First-principles data

Crystal; Space group; Functional; Remark; Magnetic moment [μB per formula unit]
Cd2NbSbO7; P4122; r²SCAN; -; 0.00
Na2BiPuO6; R3, no. 146; r2SCAN+U; -; 0.00
MnPt7Si2; I4/mmm, no. 139; HSE; not the ground state; 4.68
Li2SrBr4; P4122; HSEsol; -; 0.00
VSnS4; P2/m, no. 10; GGA-PBE; another spin order may be lower; 0.79
Tl3ScO3; P21/m; r2SCAN+rVV10; -; 0.00
FeBi3O7; C2221; AM05; not the ground state; 2.96
BaNi9P5; P63/mmc, no. 194; GGA-PBE; -; 0.00